First-principles data

Within r2SCAN, Ce2PaHfN4 in P2/m is found to have a cell volume V of 117.2 Å³, a number of formula units Z of 1 and a volume per atom of 14.65 Å³. Within HISS, ordered PbS0.25Se0.5Te0.25 in P2/m, no. 10 is found to have a unit-cell volume (8 atoms) of 237.8 Å³. SnCSi6 in P-42m was studied in rSCAN, where its cell volume V equals 149.5 Å³, its number of formula units Z equals 1 and its volume per atom equals 18.69 Å³. Within SCAN+rVV10, Bi1 Ga1 O6 W1 in P312, no. 149 is found to have a cell volume V of 113.5 Å³, a number of atoms in the cell of 9 and a volume per atom of 12.61 Å³. Ag5 La2 Zn5 in Pmmm, no. 47 was studied in r2SCAN, where its volume of the conventional unit cell equals 234.6 Å³ and its number of formula units Z equals 1. Within SCAN+rVV10, Hg2 Se1 Te2 Zn1 in P3m1, no. 156 is found to have a volume of the unit cell (6 atoms) of 180.9 Å³ and a volume per atom of 30.14 Å³. Within r2SCAN, potassium metatantalate (KTaO3) in Pm-3m, no. 221 is found to have a volume of the conventional unit cell (Z = 1) of 63.53 Å³ and a volume per atom of 12.71 Å³. Within LDA, CaAl2Si2-type BaMg2As2 is found to have a cell volume (Z = 1) of 128.4 Å³. Cd2GeSiN4 in P21 was studied in PBEsol, where its volume of the conventional unit cell (16 atoms) equals 199.1 Å³ and its volume per atom equals 12.44 Å³. Within PBEsol, ZrTaC in C2/m is found to have a unit cell volume (12 atoms) of 181.0 Å³. Be1 Pb3 S4 in P4/mmm, no. 123 was studied in PBEsol, where its unit cell volume (8 atoms) equals 187.8 Å³ and its volume per atom equals 23.47 Å³. Ba1 C1 Cl1 Hf1 in R3m, no. 160 was studied in PBEsol, where its volume of the conventional unit cell (hexagonal axes, 12 atoms) equals 237.9 Å³. Within r2SCAN, Mn7 Nb3 V2 in P4/mmm, no. 123 is found to have a unit cell volume (12 atoms) of 179.2 Å³ and a volume per atom of 14.93 Å³. Within PBEsol, Si4 Ti2 V1 Zr1 in Pmmm, no. 47 is found to have a volume of the unit cell (Z = 1) of 117.4 Å³. Within PBE0, Hg1 Mg16 O24 Sr7 in Fmm2, no. 42 is found to have a unit cell volume (192 atoms) of 2327 Å³ and a volume per atom of 12.12 Å³. YAu3O6 in P-1 was studied in r2SCAN, where its unit cell volume (Z = 4) equals 539.6 Å³. Within r2SCAN+rVV10, Cu2 In1 O4 Sc1 in C2/m, no. 12 is found to have a unit cell volume (Z = 2) of 209.7 Å³. MnNiZn6 in P4/mmm was studied in r2SCAN, where its cell volume V equals 105.7 Å³, its number of formula units Z equals 1 and its volume per atom equals 13.21 Å³. Within PBE, Cu3 In2 Ni3 in R-3m, no. 166 is found to have a unit cell volume (hexagonal axes) of 329.6 Å³, a number of formula units Z of 3 and a volume per atom of 13.73 Å³. CaGa2N2 in R-3m was studied in r2SCAN, where its unit-cell volume (hexagonal axes, 15 atoms) equals 198.2 Å³ and its volume per atom equals 13.21 Å³. Within PET-OMAD-S (machine-learned potential), Pb3 S5 Sn1 Zn1 in I4mm, no. 107 is found to have a cell volume V (20 atoms) of 478.0 Å³. Within Tersoff (force field), SiO2 in Ima2 is found to have a unit cell volume of 450.4 Å³ and a number of atoms in the cell of 24. Fe2 Mn3 Ni2 Pt1 in R3m, no. 160 was studied in PET-OMat-S (machine-learned potential), where its volume of the conventional unit cell (hexagonal axes, 24 atoms) equals 286.6 Å³ and its volume per atom equals 11.94 Å³. Within HSE06, V3SnN in Pm-3m is found to have a cell volume V of 63.04 Å³, a number of formula units Z of 1 and a volume per atom of 12.61 Å³. Hf1 Si2 Ta3 V6 in P3m1, no. 156 was studied in PBEsol, where its volume of the conventional unit cell equals 174.5 Å³ and its number of formula units Z equals 1. Pb5ZnSe6 in C2/m was studied in PET-MAD-S 1.6 (machine-learned potential), where its volume of the conventional unit cell equals 669.4 Å³ and its number of atoms in the cell equals 24. Al5PAs2Sb2 in Cm was studied in LDA, where its volume of the unit cell equals 481.2 Å³, its number of formula units Z equals 2 and its volume per atom equals 24.06 Å³. Within PBEsol, Cu5 Ni6 Ta1 in P2/m, no. 10 is found to have a volume of the conventional unit cell of 135.5 Å³ and a number of formula units Z of 1. Hf1 La2 Mn1 O6 in P21/c, no. 14 was studied in r2SCAN+U, where its unit-cell volume (20 atoms) equals 273.8 Å³ and its volume per atom equals 13.69 Å³. NaUCl6 in C2/m was studied in r2SCAN+rVV10, where its cell volume equals 454.4 Å³ and its number of atoms in the cell equals 16. infinite-layer CaCuO2 was studied in PBE+D4, where its unit cell volume (Z = 1) equals 47.77 Å³ and its volume per atom equals 11.94 Å³. GaP3O9 in Cc was studied in LDA, where its volume of the conventional unit cell (52 atoms) equals 605.1 Å³.